First-principles data

When Bi8AuPt2 (#12) is calculated with r2SCAN+rVV10, the unit cell volume (Z = 2) is 608.7 Å³. When VMo2AlN4 (P3m1) is calculated with GGA-PBEsol, the unit cell volume is 88.88 Å³, the number of atoms in the cell is 8 and the volume per atom is 11.11 Å³. When rock-salt CaO is calculated with r2SCAN meta-GGA, the volume of the unit cell is 110.0 Å³, the number of formula units Z is 4 and the volume per atom is 13.75 Å³. When AgCo7 (P4/mmm) is calculated with GGA-PBEsol, the cell volume is 89.91 Å³ and the number of formula units Z is 1. When Ti2CN (#194) is calculated with MACE-MPA-0 (machine-learned potential), the unit cell volume (Z = 2) is 80.31 Å³. We ran GGA-PBE on InSc6N7 (#12) and found that its conventional cell volume is 327.6 Å³ and its number of atoms in the cell is 28. We ran r2SCAN meta-GGA on W4B (Pmmn) and found that its cell volume V is 547.2 Å³, its number of formula units Z is 8 and its volume per atom is 13.68 Å³. When Cd2OTe (#156) is calculated with GGA-PBE, the conventional cell volume (Z = 1) is 101.6 Å³. We ran DFT-LDA on cinnabar-type HgSe and found that its cell volume V is 145.1 Å³, its number of atoms in the cell is 6 and its volume per atom is 24.19 Å³. We ran r2SCAN meta-GGA on tetragonal SnF2 and found that its unit cell volume (12 atoms) is 219.7 Å³. We ran rVV10 on ZrPt2Se5Te (Cm) and found that its unit cell volume (Z = 2) is 450.5 Å³. We ran r2SCAN+U on SrCoO3 (R-3m) and found that its unit cell volume (hexagonal axes, 15 atoms) is 168.3 Å³. We ran GGA-PBEsol on GaBP2 (#115) and found that its volume of the conventional unit cell is 61.86 Å³, its number of atoms in the cell is 4 and its volume per atom is 15.47 Å³. We ran r2SCAN meta-GGA on LaRbF4 (#123) and found that its conventional cell volume (Z = 1) is 109.4 Å³. When NiAs-type AlAs (#194) is calculated with GGA-PBEsol, the volume of the conventional unit cell is 72.25 Å³, the number of atoms in the cell is 4 and the volume per atom is 18.06 Å³. When InZnLaCa (#216) is calculated with GGA-PBEsol, the unit-cell volume is 428.9 Å³, the number of formula units Z is 4 and the volume per atom is 26.81 Å³.